DFT results

1. Au1 S2 Y1 (P3m1, no. 156): WC unit cell volume 94.30 Å³, number of formula units Z 1, volume per atom 23.57 Å³
2. Cu7 Ga8 (Pm-3m, no. 221): r²SCAN unit cell volume (Z = 1) 209.4 Å³
3. Mn1 Pd14 V1 (P4/mmm, no. 123): r²SCAN unit cell volume 236.6 Å³, number of atoms in the cell 16, volume per atom 14.79 Å³
4. corundum-type Ga2O3: WC unit cell volume (hexagonal axes, Z = 6) 296.5 Å³
5. Co1 Pb1 Si1 (F-43m, no. 216): r²SCAN unit cell volume (12 atoms) 209.6 Å³, volume per atom 17.47 Å³
6. Mo1 Te4 Ti1 (P-6m2, no. 187): LDA unit cell volume (Z = 1) 145.2 Å³, volume per atom 24.20 Å³
7. Br6 Hf1 Ru1 (P-31m, no. 162): LDA unit cell volume (Z = 1) 211.1 Å³
8. Bi2 Eu1 Pd2 (P4/nmm, no. 129): r2SCAN+rVV10 unit cell volume (Z = 2) 246.4 Å³
9. Mo3 N2 W1 (C2/m, no. 12): LDA unit cell volume 281.9 Å³, number of formula units Z 4
10. Ag2 Al5 Cu1 (Cmmm, no. 65): EAM (force field) unit cell volume (16 atoms) 258.7 Å³
11. B1 Mo1 (P-6m2, no. 187): r²SCAN unit cell volume (Z = 1) 22.70 Å³
12. rhombohedral YOF (R-3m): GGA-PBEsol unit cell volume (hexagonal axes, Z = 6) 229.5 Å³, volume per atom 12.75 Å³
13. ScTi2Ga4 (I4/mmm): r²SCAN unit cell volume (Z = 2) 235.5 Å³
14. O6 Re1 W1 (P4/mmm, no. 123): GGA-PBE unit cell volume 110.8 Å³, number of atoms in the cell 8
15. B4 Be4 Na2 O11 (P1, no. 1): r²SCAN unit cell volume 1604 Å³, number of formula units Z 8
16. Ni5 P1 Ti1 (P4/mmm, no. 123): HSE unit cell volume 80.26 Å³, number of formula units Z 1
17. Cu1 V1 (P4/mmm, no. 123): r²SCAN unit cell volume 24.56 Å³, number of formula units Z 1
18. Zn12GaAl3Sb8Te10 (P21): r2SCAN+rVV10 unit cell volume 1952 Å³, number of formula units Z 2
19. cubic perovskite BaMoO3 (Pm-3m): vdW-DF3-opt2 unit cell volume (5 atoms) 65.60 Å³, volume per atom 13.12 Å³
20. La1 Si1 Zn3 (Fmm2, no. 42): MACE-MPA-0 (machine-learned potential) unit cell volume 384.5 Å³, number of atoms in the cell 20, volume per atom 19.22 Å³
21. LaAl2Zn2 (P-3m1): SevenNet-l3i5 (machine-learned potential) unit cell volume 112.7 Å³, number of atoms in the cell 5, volume per atom 22.53 Å³
22. Bi2WO6 (Aea2): r²SCAN unit cell volume (36 atoms) 501.8 Å³
23. ordered Sn0.5Ge0.5S0.5Se1.5 (Cm, no. 8): PET-MAD-S 1.6+D3(BJ) (machine-learned potential) unit cell volume 568.8 Å³, number of atoms in the cell 24
24. Cd2 Hg1 Mg2 S5 (R3m, no. 160): PET-MAD-S 1.6 (machine-learned potential) unit cell volume (hexagonal axes) 733.3 Å³, number of formula units Z 3
25. Bi2 O1 Sc4 (I4/mmm, no. 139): r²SCAN unit cell volume 295.3 Å³, number of formula units Z 2
26. Ge1 Pt1 Zn1 (F-43m, no. 216): r²SCAN unit cell volume 207.4 Å³, number of atoms in the cell 12
27. BaMnPbAs (Imm2): GGA-PBE unit cell volume 458.6 Å³, number of formula units Z 4, volume per atom 28.66 Å³
28. ordered La2Ni3PtSi0.5Ge3.5 (I-42m, no. 121): HISS unit cell volume (40 atoms) 687.5 Å³
29. Lu1 O2 Tl1 (P-3m1, no. 164): HSE06+D3 unit cell volume (8 atoms) 128.3 Å³
30. Cu2 Sr2 Zn1 (Immm, no. 71): r²SCAN unit cell volume 247.5 Å³, number of atoms in the cell 10
31. Ag3SbO4 (P-43n): HSE12 unit cell volume 252.2 Å³, number of formula units Z 2, volume per atom 15.76 Å³
32. ordered Cd0.25Hg0.75Te (P-43m, no. 215): MACE-MPA-0 (machine-learned potential) unit cell volume 295.6 Å³, number of atoms in the cell 8, volume per atom 36.95 Å³